First-principles data

Q: What does derived from r²SCAN and from the RPA on formation and cohesion (on r²SCAN's orbitals) give for TiV2 (space group No. 139)?
A: The absolute difference between the RPA and DFT formation energies is 0.207 eV atom⁻¹.